{"compound": "Ti2NbN3", "space_group": "I4/mmm, #139", "method": "DFT-PBEsol", "wavenumber of the lowest-lying optical phonon at the Brillouin zone centre (negative if imaginary) [cm^-1]": 166.1, "average linear CTE at 300 K [×10⁻⁶ K⁻¹]": 7.163, "Grüneisen γ(300 K)": 2.036, "Cp(300 K) [J/(mol K)]": 117.00, "absolute entropy at 298.15 K [J/(mol K)]": 109.80}
{"compound": "B19 MoPt", "method": "PET-OMAD-S (machine-learned potential)", "wavenumber of the lowest-lying optical phonon at the Brillouin zone centre (negative if imaginary) [cm^-1]": 95.73, "average linear CTE at 300 K [×10⁻⁶ K⁻¹]": 6.586, "Grüneisen γ(300 K)": 2.151, "Cp(300 K) [J/(mol K)]": 47.86, "absolute entropy at 298.15 K [J/(mol K)]": 65.50}
{"compound": "AgAl3As2Te2", "space_group": "P-4m2, #115", "method": "DFT-PBEsol", "wavenumber of the lowest-lying optical phonon at the Brillouin zone centre (negative if imaginary) [cm^-1]": 31.65, "average linear CTE at 300 K [×10⁻⁶ K⁻¹]": 4.571, "Grüneisen γ(300 K)": 0.567, "Cp(300 K) [J/(mol K)]": 183.76, "absolute entropy at 298.15 K [J/(mol K)]": 277.92}
{"compound": "IrAl7", "space_group": "Cmmm, #65", "method": "PET-OMAD-S (machine-learned potential)", "wavenumber of the lowest-lying optical phonon at the Brillouin zone centre (negative if imaginary) [cm^-1]": 83.06, "average linear CTE at 300 K [×10⁻⁶ K⁻¹]": 20.04, "Grüneisen γ(300 K)": 2.691, "Cp(300 K) [J/(mol K)]": 188.88, "absolute entropy at 298.15 K [J/(mol K)]": 224.40}
{"compound": "tolovkite (IrSbS)", "space_group": "P2_13, #198", "method": "PET-OMAD-S (machine-learned potential)", "wavenumber of the lowest-lying optical phonon at the Brillouin zone centre (negative if imaginary) [cm^-1]": 97.22, "average linear CTE at 300 K [×10⁻⁶ K⁻¹]": 6.505, "Grüneisen γ(300 K)": 1.411, "Cp(300 K) [J/(mol K)]": 68.49, "absolute entropy at 298.15 K [J/(mol K)]": 85.71}
{"compound": "VWN2", "space_group": "Pmm2", "method": "DFT-r2SCAN", "wavenumber of the lowest-lying optical phonon at the Brillouin zone centre (negative if imaginary) [cm^-1]": 212.2, "average linear CTE at 300 K [×10⁻⁶ K⁻¹]": 5.130, "Grüneisen γ(300 K)": 1.749, "Cp(300 K) [J/(mol K)]": 74.60, "absolute entropy at 298.15 K [J/(mol K)]": 62.20}
{"compound": "TlAlPAs", "space_group": "R3m", "method": "PET-OMAD-S (machine-learned potential)", "wavenumber of the lowest-lying optical phonon at the Brillouin zone centre (negative if imaginary) [cm^-1]": 45.91, "average linear CTE at 300 K [×10⁻⁶ K⁻¹]": 5.006, "α⊥c(300 K) [×10⁻⁶ K⁻¹]": 1.588, "linear thermal expansion coefficient parallel to the c axis at 300 K [×10⁻⁶ K⁻¹]": 11.84, "Grüneisen γ(300 K)": 0.603, "Cp(300 K) [J/(mol K)]": 90.72}
{"compound": "In4C2SSe", "space_group": "I-4, #82", "method": "PET-OMAD-S (machine-learned potential)", "wavenumber of the lowest-lying optical phonon at the Brillouin zone centre (negative if imaginary) [cm^-1]": 63.15, "average linear CTE at 300 K [×10⁻⁶ K⁻¹]": 5.977, "Grüneisen γ(300 K)": 0.830, "Cp(300 K) [J/(mol K)]": 172.00, "absolute entropy at 298.15 K [J/(mol K)]": 245.12}
{"compound": "In5P4As", "space_group": "Imm2, #44", "method": "PET-OMAD-S (machine-learned potential)", "wavenumber of the lowest-lying optical phonon at the Brillouin zone centre (negative if imaginary) [cm^-1]": 50.15, "average linear CTE at 300 K [×10⁻⁶ K⁻¹]": 3.611, "Grüneisen γ(300 K)": 0.463, "Cp(300 K) [J/(mol K)]": 228.9, "absolute entropy at 298.15 K [J/(mol K)]": 338.6}
{"compound": "tantalum monohydride (TaH)", "space_group": "Cccm, #66", "method": "PET-OMAD-S (machine-learned potential)", "wavenumber of the lowest-lying optical phonon at the Brillouin zone centre (negative if imaginary) [cm^-1]": 96.40, "average linear CTE at 300 K [×10⁻⁶ K⁻¹]": 6.287, "Grüneisen γ(300 K)": 1.916, "Cp(300 K) [J/(mol K)]": 26.14, "absolute entropy at 298.15 K [J/(mol K)]": 42.28}
{"compound": "MgCuIn", "space_group": "F-43m, #216", "method": "PET-OMAD-S (machine-learned potential)", "wavenumber of the lowest-lying optical phonon at the Brillouin zone centre (negative if imaginary) [cm^-1]": 149.2, "average linear CTE at 300 K [×10⁻⁶ K⁻¹]": 21.00, "Grüneisen γ(300 K)": 1.862, "Cp(300 K) [J/(mol K)]": 74.01, "absolute entropy at 298.15 K [J/(mol K)]": 111.99}
{"compound": "Ta2Ti", "space_group": "I4/mmm, #139", "method": "DFT-PBEsol", "wavenumber of the lowest-lying optical phonon at the Brillouin zone centre (negative if imaginary) [cm^-1]": 134.2, "average linear CTE at 300 K [×10⁻⁶ K⁻¹]": 7.374, "Grüneisen γ(300 K)": 1.516, "Cp(300 K) [J/(mol K)]": 76.59, "absolute entropy at 298.15 K [J/(mol K)]": 124.02}